* FeTc3O12 (space group R3c): r²SCAN nearest-neighbour bond length d(Tc–O) 1.67 angstrom, nearest-neighbour bond length d(Fe–O) 1.97 angstrom
* CsCrTiF$_{6}$ (space group C2): r2SCAN+U average Bader volume per Cs atom 39.3 Å³, average Bader volume per Cr atom 10.6 Å³, average Bader volume per Ti atom 8.1 Å³, average Bader volume per F atom 15.5 Å³
* HgCd$_{4}$O$_{5}$ (space group C2/m), n-type carriers: r2SCAN + SOC (remark: The undoped crystal's own electrons and holes change the coefficient by 10 μV/K or more up to 10²⁰ per cm³ at 300 K, up to 10²⁰ at 600 K and up to 10²⁰ at 900 K, and the second set's often at heavier doping and lower temperature too. Those values, of which some even have their sign reversed, hang on the overlap, and on giving electrons and holes the same relaxation time. r2SCAN can close a real gap) maximum S²σ/τ at room temperature 0.56 ×10¹⁰ W/(m K² s), maximum S²σ/τ at 600 K 2.1 ×10¹⁰ W/(m K² s), maximum S²σ/τ at 900 K 4.3 ×10¹⁰ W/(m K² s)
* Sr$_{2}$Ti$_{2}$O$_{5}$ (space group P4/mmm): r²SCAN E$_{f}$ -3.2 eV atom⁻¹
* TaMo$_{2}$WSe$_{8}$ (space group Pmm2): r2SCAN+rVV10 electronic DOS in a window of about ±0.4 eV centered on the Fermi energy 0.298 states/eV per atom
* AuPbSeF (space group P4/nmm): vdW-DF3-opt1 Θ$_{D}$ (elastic) 186.2 K
* MgPo (space group F$\bar{4}$3m): PET-MAD-S 1.6 (machine-learned potential) incompressibility 31 GPa
* ZnAl$_{0.75}$Ga$_{1.25}$O$_{4}$ (space group Fd$\bar{3}$m), substitutionally disordered alloy: HSE06 calculated energy gap 4.9 eV
* InTiAl2Sb4 (space group I-4): LDA (remark: doubtful: it includes the strain energy of another functional's geometry) E$_{f}$ 0.0 eV atom⁻¹
* elpasolite Cs2NaBiF6: r²SCAN hull distance 0.0 meV atom⁻¹, cohesive energy of the solid 3.86 eV atom⁻¹, crystal density 5.30 g/cm^3, SOC-corrected formation energy -2.804 eV atom⁻¹
* HfInH (space group P$\bar{6}$m2): r²SCAN Im ε$_{inter}$ at ħω = 0.5 eV 5.4, Im ε$_{inter}$ at ħω = 0.75 eV 12, Im ε$_{inter}$ at ħω = 1 eV 13, Im ε$_{inter}$ at ħω = 1.25 eV 13, Im ε$_{inter}$ at ħω = 1.5 eV 14, Im ε$_{inter}$ at ħω = 2 eV 19
* LaPt2Zn3 (space group P6/mmm): r²SCAN width of the hyperbolic frequency range 0.00 eV, average interband ε₂ between 800 and 2500 nm 32
* W2C (space group Pbcn), at 600 K: r²SCAN (remark: metallic, and in good metals electrons carry most of the heat; by r2SCAN, their part is 22 W/(m K) at 300 K; the lattice part leaves out scattering by electrons, so may be too high) a-axis lattice thermal conductivity 7.4 W m⁻¹ K⁻¹, LTC along the b-axis 8.3 W m⁻¹ K⁻¹, c-axis phonon thermal conductivity k$_{ph}$ 9.0 W m⁻¹ K⁻¹
* Ba3SrFe2Se9 (space group P3m1), at 3 GPa: HSE06 (remark: not the ground state) magnetic moment per atom 0.0 μB per atom
* Sc$_{4}$TiCo$_{5}$ (space group P4/mmm): r²SCAN E$_{f}$ -0.3 eV atom⁻¹
* Hf3BeB5 (space group P-62m): r²SCAN mean atomic volume 10 Å^3/atom
* GdVO4 (space group I41/a): r²SCAN effective hole mass parallel to the ab plane 2.5 mₑ, hole mass parallel to the c-axis 7.9 mₑ
* Cu2BeSnTe4 (space group I-4): r2SCAN+rVV10 single-crystal elastic constant C16 0.4 GPa
* Ca$_{2}$B$_{2}$O$_{5}$ (space group P2$_{1}$/c), at 300 K: r²SCAN a-axis lattice thermal conductivity 4.6 W m⁻¹ K⁻¹, LTC along the b-axis 3.2 W m⁻¹ K⁻¹, c-axis phonon thermal conductivity k$_{ph}$ 3.5 W m⁻¹ K⁻¹
* amorphous Al$_{35.6}$Y$_{4.4}$O$_{60}$: r2SCAN with HSE06's shift (remark: a learned potential made the glass) calculated band gap energy by the Tauc method 5.782 eV, RI at 633 nm 1.700
* RbTmBeS3 (space group Cmcm): r²SCAN (remark: 4f levels left out) hull distance 22 meV atom⁻¹, crystal density 4.14 g/cm^3
* PtIrNi$_{2}$Al$_{4}$ (space group Amm2): GGA-PBEsol E$_{f}$ -0.8 eV atom⁻¹
* LaCrIrO$_{6}$ (space group P$\bar{3}$1c), at 600 K: r2SCAN+U median mean free path of heat-carrying phonons 6.9 nm, median group velocity of heat-carrying phonons 2.4 km s⁻¹, τ$_{median}$ of heat-conducting phonons 3.1 ps
* Rb4MnBr6 (space group R-3c): r2SCAN+U+rVV10 single-crystal elastic constant C11 28.1 GPa, single-crystal elastic constant C12 11.4 GPa, single-crystal elastic constant C13 10.0 GPa, single-crystal elastic constant C33 36.1 GPa, single-crystal elastic constant C44 10.9 GPa, single-crystal elastic constant C14 -0.6 GPa